Calculated properties

We ran r2SCAN meta-GGA on Y3MgZn4 (R-3m) and found that its volume is 21.4 A^3/atom.
We ran BEEF-vdW on a neutral vacant phosphorus site ($\mathrm{Va_{P}}$) (site 1 of 3) in Al$_4$B$_3$P$_3$As$_4$ (No. 160) (cell size N$_{atoms}$ = 56) and found that its maximum atom-resolved spin moment is 0.060 Bohr magnetons.
We ran r2SCAN meta-GGA on Al$_5$PtNiLa (No. 44) and found that its absolute value of the nuclear quadrupole coupling constant of nickel is 5.35 MHz and its frequency of the uppermost Ni NQR line is 2.91 MHz.
When GaPtFeMn (No. 216) (keeping the MnFeNiGa lattice) is calculated with DFT (PBEsol), the density of states within about 0.2 eV of the Fermi energy is 0.518 states/eV per atom, the mean carrier speed at the Fermi energy is 1.951 10⁵ m/s, the electron spin polarization in an energy window around E$_F$ is 87.76 % and the maximum atom-resolved spin moment is 2.780 Bohr magnetons.
When RuY$_2$LaCa (No. 123) is calculated with r2SCAN meta-GGA, the abs. cross section per particle volume (small sphere in water, 400–700 nm) is 18 μm²/μm³ and the abs. cross section per particle volume (small sphere in water, 700–1350 nm) is 6.3 μm²/μm³.
We ran r2SCAN meta-GGA on Au$_4$RhMg$_2$ (No. 139) and found that its smallest gold–gold separation d$_{min}$ is 2.77 Å and its Mg–Rh nearest-neighbor distance is 2.77 Å.
When Bi$_2$BaO$_6$(0001) surface (No. 162) (half a layer of Ba termination above 3 O) is calculated with r2SCAN meta-GGA, the E$_{surf}$ is 0.68 J m-2.
When TiZr$_2$CN$_2$ (No. 156) is calculated with PET-OMAD-S (machine-learned potential), the bulk modulus K is 236 GPa.
We ran r2SCAN meta-GGA on AuNbTa$_2$ (No. 65) and found that its Ta 5d contribution to N(E$_F$) in states per eV per Ta atom is 0.76, its Nb 4d contribution to N(E$_F$) in states per eV per Nb atom is 0.69 and its Au 5d contribution to N(E$_F$) in states per eV per Au atom is 0.11.
When Sc$_3$AsS$_2$ (No. 71) is calculated with HSE06 with spin-orbit coupling, the decrease in the HSE06 bandgap on including SOC is 0.00 eV.
When Rh$_3$Y$_3$Si$_2$ (No. 62) is calculated with r2SCAN meta-GGA, the avg. Bader vol. (Y) is 15.6 Å3, the avg. Bader vol. (Rh) is 24.6 Å3 and the avg. Bader vol. (Si) is 16.5 Å3.
When Cu$_3$AsSe$_4$ (No. 31) is calculated with r2SCAN meta-GGA, the first-step O$_2$ uptake by mass is 1.4 %.